First-principles data

Hf6Co7Ga16 (space group Fm-3m) by DFT (r2SCAN) -> n(Hf 5d) per atom summed over filled states 3.2, mean energy of the filled hafnium 5d states measured from the Fermi level -2.48 eV, n(Co 3d) per atom summed over filled states 8.0, mean energy of the filled cobalt 3d states measured from the Fermi level -1.83 eV, n(Ga 4s) per atom summed over filled states 1.0, mean energy of the filled gallium 4s states measured from the Fermi level -7.37 eV
Ag5ScF8 (space group C2) by DFT (r2SCAN) -> n(Ag 4d) per atom summed over filled states 9.9, mean energy of the filled silver 4d states measured from the valence band edge -1.09 eV, n(Sc 3d) per atom summed over filled states 1.0, mean energy of the filled scandium 3d states measured from the valence band edge -4.82 eV, n(F 2p) per atom summed over filled states 5.7, mean energy of the filled fluorine 2p states measured from the valence band edge -4.02 eV
K3CaPu2O9 (space group Cm) by r²SCAN+U -> n(O 2p) per atom summed over filled states 4.6, mean energy of the filled oxygen 2p states measured from the valence band edge -2.56 eV
Ti4FeIr5 (space group P4/mmm) by DFT (r2SCAN) -> n(Ti 3d) per atom summed over filled states 2.8, mean energy of the filled titanium 3d states measured from the Fermi level -3.23 eV, n(Fe 3d) per atom summed over filled states 6.5, mean energy of the filled iron 3d states measured from the Fermi level -3.44 eV, n(Ir 5d) per atom summed over filled states 8.0, mean energy of the filled iridium 5d states measured from the Fermi level -3.79 eV
BaCa2GeBr8 (space group P2/m) by r²SCAN+rVV10 -> n(Ba 5p) per atom summed over filled states 6.0, mean energy of the filled barium 5p states measured from the valence band edge -11.67 eV, n(Ge 4s) per atom summed over filled states 2.0, mean energy of the filled germanium 4s states measured from the valence band edge -5.94 eV, n(Ge 4p) per atom summed over filled states 1.6, n(Br 4p) per atom summed over filled states 5.6
MnZr2TiS6 (space group R3) by DFT (r2SCAN) -> n(Mn 3d) per atom summed over filled states 5.3, mean energy of the filled manganese 3d states measured from the Fermi level -3.59 eV, n(Zr 4d) per atom summed over filled states 2.6, n(Ti 3d) per atom summed over filled states 2.7, mean energy of the filled titanium 3d states measured from the Fermi level -2.58 eV, n(S 3p) per atom summed over filled states 4.8
Y2NiGaGe5 (space group Amm2) by DFT (r2SCAN) -> n(Ga 4p) per atom summed over filled states 2.1, mean energy of the filled gallium 4p states measured from the Fermi level -3.72 eV, n(Ge 4s) per atom summed over filled states 1.4, mean energy of the filled germanium 4s states measured from the Fermi level -8.47 eV, n(Ge 4p) per atom summed over filled states 2.7, mean energy of the filled germanium 4p states measured from the Fermi level -3.01 eV
C26H14F4I2N6 (space group P-1) by r²SCAN+rVV10 -> n(I 5p) per atom summed over filled states 4.8, mean energy of the filled iodine 5p states measured from the valence band edge -1.82 eV, n(F 2p) per atom summed over filled states 5.2, mean energy of the filled fluorine 2p states measured from the valence band edge -6.50 eV
Cu4AlSi (space group Cmcm) by DFT (r2SCAN) -> n(Cu 3d) per atom summed over filled states 9.7, mean energy of the filled copper 3d states measured from the Fermi level -3.71 eV, n(Al 3p) per atom summed over filled states 2.4, mean energy of the filled aluminum 3p states measured from the Fermi level -3.58 eV, n(Si 3p) per atom summed over filled states 3.3, mean energy of the filled silicon 3p states measured from the Fermi level -4.28 eV
Hf5Ru6In (space group Immm) by DFT (r2SCAN) -> n(Hf 5d) per atom summed over filled states 2.8, mean energy of the filled hafnium 5d states measured from the Fermi level -2.66 eV, n(Ru 4d) per atom summed over filled states 7.4, mean energy of the filled ruthenium 4d states measured from the Fermi level -2.31 eV, n(In 5s) per atom summed over filled states 1.0, mean energy of the filled indium 5s states measured from the Fermi level -6.61 eV
Rh3CuIn4 (space group I4/mmm) by DFT (r2SCAN) -> n(Rh 4d) per atom summed over filled states 8.5, mean energy of the filled rhodium 4d states measured from the Fermi level -2.44 eV, n(Cu 3d) per atom summed over filled states 9.8, mean energy of the filled copper 3d states measured from the Fermi level -3.44 eV, n(In 5s) per atom summed over filled states 1.0, mean energy of the filled indium 5s states measured from the Fermi level -6.89 eV
C11H17N5O5 (space group C2) by r²SCAN+rVV10 -> n(N 2p) per atom summed over filled states 3.6, mean energy of the filled nitrogen 2p states measured from the valence band edge -4.55 eV
MnAu2 (space group Pnma) by DFT (r2SCAN) -> n(Mn 3d) per atom summed over filled states 5.4, mean energy of the filled manganese 3d states measured from the Fermi level -3.67 eV, n(Au 5d) per atom summed over filled states 9.7, mean energy of the filled gold 5d states measured from the Fermi level -4.92 eV
KPaNb2O8 (space group P-3m1) by DFT (r2SCAN) -> n(K 3p) per atom summed over filled states 6.0, mean energy of the filled potassium 3p states measured from the valence band edge -11.07 eV, n(Pa 6d) per atom summed over filled states 1.6, mean energy of the filled protactinium 6d states measured from the valence band edge -2.85 eV, n(Pa 5f) per atom summed over filled states 1.5, mean energy of the filled protactinium 5f states measured from the valence band edge -1.79 eV
TlSc(SeO4)2 (space group C2/m) by DFT (r2SCAN) -> n(Tl 6s) per atom summed over filled states 2.0, mean energy of the filled thallium 6s states measured from the valence band edge -1.63 eV, n(Tl 6p) per atom summed over filled states 0.4, mean energy of the filled thallium 6p states measured from the valence band edge -2.50 eV, n(Sc 3d) per atom summed over filled states 1.1, mean energy of the filled scandium 3d states measured from the valence band edge -3.32 eV
Co4Be3B (space group P4/mmm) by DFT (r2SCAN) -> n(Co 3d) per atom summed over filled states 7.9, mean energy of the filled cobalt 3d states measured from the Fermi level -1.88 eV, n(B 2p) per atom summed over filled states 2.5, mean energy of the filled boron 2p states measured from the Fermi level -4.98 eV
PuSBr (space group Pmmn) by r²SCAN+rVV10 -> n(Pu 6d) per atom summed over filled states 1.9, n(Pu 5f) per atom summed over filled states 5.3, mean energy of the filled plutonium 5f states measured from the valence band edge -0.70 eV, n(S 3p) per atom summed over filled states 4.5, mean energy of the filled sulfur 3p states measured from the valence band edge -2.87 eV, n(Br 4p) per atom summed over filled states 5.2
Zn2Ga4Al (space group R-3m) by DFT (r2SCAN) -> n(Zn 3d) per atom summed over filled states 10, mean energy of the filled zinc 3d states measured from the Fermi level -7.61 eV, n(Ga 4s) per atom summed over filled states 1.3, mean energy of the filled gallium 4s states measured from the Fermi level -5.48 eV, n(Ga 4p) per atom summed over filled states 2.1, mean energy of the filled gallium 4p states measured from the Fermi level -4.38 eV
Nb12RuIn3 (space group Pmmm) by DFT (r2SCAN) -> n(In 5p) per atom summed over filled states 2.3, mean energy of the filled indium 5p states measured from the Fermi level -2.65 eV
SrThN2 (space group R-3m) by DFT (r2SCAN) -> n(Th 6d) per atom summed over filled states 1.9, mean energy of the filled thorium 6d states measured from the valence band edge -1.92 eV, n(Th 5f) per atom summed over filled states 0.6, mean energy of the filled thorium 5f states measured from the valence band edge -1.12 eV, n(N 2p) per atom summed over filled states 4.2, mean energy of the filled nitrogen 2p states measured from the valence band edge -1.32 eV
AgPdTeO6 (space group P-31c) by DFT (r2SCAN) -> n(Ag 4d) per atom summed over filled states 9.4, mean energy of the filled silver 4d states measured from the Fermi level -2.69 eV, n(Pd 4d) per atom summed over filled states 7.8, mean energy of the filled palladium 4d states measured from the Fermi level -4.07 eV, n(Te 5s) per atom summed over filled states 0.8, mean energy of the filled tellurium 5s states measured from the Fermi level -9.99 eV
MnFeZnN (space group R3m) by DFT (r2SCAN) -> n(Mn 3d) per atom summed over filled states 5.5, mean energy of the filled manganese 3d states measured from the Fermi level -3.33 eV, n(Fe 3d) per atom summed over filled states 6.5, mean energy of the filled iron 3d states measured from the Fermi level -3.44 eV, n(Zn 3d) per atom summed over filled states 10, mean energy of the filled zinc 3d states measured from the Fermi level -7.55 eV
LaPtAl (space group P-62m) by DFT (r2SCAN) -> n(La 5d) per atom summed over filled states 2.2, mean energy of the filled lanthanum 5d states measured from the Fermi level -2.73 eV, n(La 4f) per atom summed over filled states 0.2, mean energy of the filled lanthanum 4f states measured from the Fermi level -2.19 eV, n(Pt 5d) per atom summed over filled states 8.9, mean energy of the filled platinum 5d states measured from the Fermi level -3.67 eV
(NH4)2CrF5·6H2O (space group P-3c1) by r²SCAN+U+rVV10 -> n(N 2p) per atom summed over filled states 4.3, mean energy of the filled nitrogen 2p states measured from the valence band edge -6.27 eV, n(H 1s) per atom summed over filled states 0.4, mean energy of the filled hydrogen 1s states measured from the valence band edge -6.74 eV, n(Cr 3d) per atom summed over filled states 4.0, mean energy of the filled chromium 3d states measured from the valence band edge -1.79 eV
Sr2RhPd3Sb4 (space group P-4m2) by DFT (r2SCAN) -> n(Rh 4d) per atom summed over filled states 8.6, mean energy of the filled rhodium 4d states measured from the Fermi level -2.25 eV, n(Pd 4d) per atom summed over filled states 9.4, mean energy of the filled palladium 4d states measured from the Fermi level -3.41 eV, n(Sb 5s) per atom summed over filled states 1.7, mean energy of the filled antimony 5s states measured from the Fermi level -9.77 eV
La3Ni3Si7 (space group Amm2) by DFT (r2SCAN) -> n(La 5d) per atom summed over filled states 2.4, mean energy of the filled lanthanum 5d states measured from the Fermi level -3.07 eV, n(La 4f) per atom summed over filled states 0.2, mean energy of the filled lanthanum 4f states measured from the Fermi level -2.02 eV, n(Ni 3d) per atom summed over filled states 8.9, mean energy of the filled nickel 3d states measured from the Fermi level -2.53 eV
Sc4NSe2S (space group P2/m) by DFT (r2SCAN) -> n(S 3p) per atom summed over filled states 4.7, mean energy of the filled sulfur 3p states measured from the Fermi level -5.80 eV
rubidium hexafluororuthenate(V) (space group R-3m) by DFT (r2SCAN) -> n(Rb 4p) per atom summed over filled states 6.0, mean energy of the filled rubidium 4p states measured from the valence band edge -7.22 eV, n(Ru 4d) per atom summed over filled states 5.2, mean energy of the filled ruthenium 4d states measured from the valence band edge -4.09 eV, n(F 2p) per atom summed over filled states 5.5, mean energy of the filled fluorine 2p states measured from the valence band edge -2.78 eV
YCrUO6 (space group P-31c) by r²SCAN+U -> n(Y 4d) per atom summed over filled states 1.0, mean energy of the filled yttrium 4d states measured from the valence band edge -3.45 eV, n(Cr 3d) per atom summed over filled states 4.1, mean energy of the filled chromium 3d states measured from the valence band edge -2.08 eV, n(U 6d) per atom summed over filled states 1.7, mean energy of the filled uranium 6d states measured from the valence band edge -4.21 eV
Y2NiRuZn (space group Imm2) by DFT (r2SCAN) -> n(Zn 3d) per atom summed over filled states 9.9, mean energy of the filled zinc 3d states measured from the Fermi level -7.19 eV
C15H16O2 (space group P2_1) by r²SCAN+rVV10 -> n(C 2p) per atom summed over filled states 2.8, mean energy of the filled carbon 2p states measured from the valence band edge -4.67 eV, n(H 1s) per atom summed over filled states 0.7, mean energy of the filled hydrogen 1s states measured from the valence band edge -5.14 eV, n(O 2p) per atom summed over filled states 4.6, mean energy of the filled oxygen 2p states measured from the valence band edge -3.90 eV
bismuth diselenide (space group C2/m) by r²SCAN+rVV10 -> n(Bi 6s) per atom summed over filled states 2.0, mean energy of the filled bismuth 6s states measured from the valence band edge -10.55 eV, n(Bi 6p) per atom summed over filled states 2.3, n(Se 4p) per atom summed over filled states 4.4, mean energy of the filled selenium 4p states measured from the valence band edge -2.62 eV